DFT (r2SCAN) gives WPt8Zn2 (space group C2/m) a PDOS(E_F) of tungsten 5d orbitals per eV per atom of W of 0.81, a PDOS(E_F) of platinum 5d orbitals per eV per atom of Pt of 0.64 and a PDOS(E_F) of zinc 3d orbitals per eV per atom of Zn of 0.013.